Computed values

At the DFT (r2SCAN) level, NiW2 in Fm-3m shows a unit cell volume (Z = 4) of 187.1 Å³ and a volume per atom of 15.59 Å³. According to PET-OMat-S+D3(BJ) (machine-learned potential), SnSSe in P63mc has a unit cell volume (Z = 2) of 145.3 Å³.